* In2GeTe6 (C2/c): r2SCAN+rVV10 mean Bader basin volume (In) 22.7 Å³, mean Bader basin volume (Ge) 19.3 Å³, mean Bader basin volume (Te) 43.8 Å³
* BaAuSeF (Cmme): r²SCAN electron Frohlich coupling 1.94, electron polaron binding 49 meV, electron polaron mass 0.76 m_e, hole Frohlich coupling 1.98, hole polaron binding 50 meV, hole polaron mass 0.74 m_e
* β-stannous selenide: r2SCAN+rVV10 lattice constant a 4.248 Å, lattice constant b 11.80 Å, lattice constant c 4.226 Å, density 6.198 g/cm³, mean distance to the nearest neighbour 2.703 Å, shortest distance from Se to its first shell of neighbours 2.703 Å [measured: SnSe (Pnma): density 6.13 g/cm³]
* ordered Rb0.5K2.5Bi (P3m1): r2SCAN+rVV10 formation energy -0.50 eV/atom
* Hg3ZnS2Se2 (Cmm2): Stillinger-Weber (force field) volume 25.2 Å³/atom
* HfZrPd3 (C2/m): r²SCAN volume 17.5 Å³/atom
* Bi3AlS6 (Cmc21): r2SCAN+rVV10 distance to the next valence band 0.00 eV
* CrMnCuAu (I-4m2): r²SCAN magnetic moment 0.04 μB/atom
* La3MgZn2 (P4/mmm): r²SCAN field gradient Vzz (Mg) 0.24 ×10²¹ V/m², field gradient's asymmetry (Mg) 0.00, quadrupole coupling size (Mg) 1.14 MHz, highest NQR line (Mg) 0.341 MHz, field gradient Vzz (Zn) 0.03 ×10²¹ V/m²
* Fe5Ni4 (I4/mmm): r²SCAN bulk modulus 188 GPa
* AlRh (I41/amd), on the lattice of AlCu: HSE density of states within about 0.2 eV of the Fermi level 0.542 states/eV per atom, mean Fermi velocity 5.131 10⁵ m/s
* CaAl2Si2 (P63/mmc): r²SCAN interband ε2 (0.5 eV) 0.52, interband ε2 (0.75 eV) 0.87, interband ε2 (1 eV) 1.1, interband ε2 (1.25 eV) 4.9, interband ε2 (1.5 eV) 8.1, interband ε2 (2 eV) 7.7